Calculated properties

a-Hf-Al-La-Ti-O (cation ratio Hf:Al:La:Ti = 31:30:20:19)
functional: r²SCAN
remark: a learned potential made the glass
static dielectric constant: 17.271

a-Si$_{15.6}$Al$_{14.8}$B$_{8.6}$O$_{50.7}$N$_{10.4}$
functional: r²SCAN
remark: a learned potential made the glass
static dielectric constant: 5.831

a-Si-Mg-P-O (cation ratio Si:Mg:P = 59:24:17)
functional: r²SCAN
remark: a learned potential made the glass
static dielectric constant: 5.103

amorphous Nb-doped HfO$_{2}$ (23 cation % Nb)
functional: r²SCAN
remark: a learned potential made the glass
static dielectric constant: 19.323

a-Si$_{27.2}$Al$_{10.7}$La$_{3.3}$O$_{25.9}$N$_{33}$
functional: r²SCAN
remark: a learned potential made the glass
static dielectric constant: 9.425

a-(Sn$_{0.74}$Hf$_{0.26}$)O$_{2}$
functional: r²SCAN
remark: a learned potential made the glass
static dielectric constant: 15.206

a-(Zr$_{0.39}$Ti$_{0.35}$Si$_{0.26}$)O$_{2}$
functional: r²SCAN
remark: a learned potential made the glass
static dielectric constant: 16.600

a-(La$_{0.93}$Al$_{0.07}$)$_{2}$O$_{3}$
functional: r²SCAN
remark: a learned potential made the glass
static dielectric constant: 25.3

a-Nb-Te-O (cation ratio Nb:Te = 71:29)
functional: r²SCAN
remark: a learned potential made the glass
static dielectric constant: 25.681

a-Si$_{0.535}$C$_{0.296}$N$_{0.169}$:H (29 at.% H, 2.510 g/cc)
functional: r²SCAN
remark: a learned potential made the glass
static dielectric constant: 8.464

amorphous In65Sn15Zn14Si6 oxide
functional: r²SCAN
remark: a learned potential made the glass
static dielectric constant: 14.843

amorphous Si60Al21Ca19 oxide
functional: r²SCAN
remark: a learned potential made the glass
static dielectric constant: 6.249

amorphous germanium-arsenic-sulfur (21 at.% Ge, 20 at.% As and 59 at.% S)
functional: r²SCAN
remark: a learned potential made the glass
static dielectric constant: 7.480

amorphous Ge26As5Te44Se25
functional: r²SCAN
remark: a learned potential made the glass
static dielectric constant: 18.722

amorphous Si-doped Al$_{2}$O$_{3}$ (22 cation % Si)
functional: r²SCAN
remark: a learned potential made the glass
static dielectric constant: 7.726

a-Si-B-Al-O (cation ratio Si:B:Al = 66:29:5)
functional: r²SCAN
remark: a learned potential made the glass
static dielectric constant: 3.795

a-Si-B-Ca-Al-O (cation ratio Si:B:Ca:Al = 35:28:22:15)
functional: r²SCAN
remark: a learned potential made the glass
static dielectric constant: 6.207

a-Si$_{23.1}$Mg$_{17.1}$B$_{2.6}$O$_{37.2}$N$_{20}$
functional: r²SCAN
remark: a learned potential made the glass
static dielectric constant: 7.90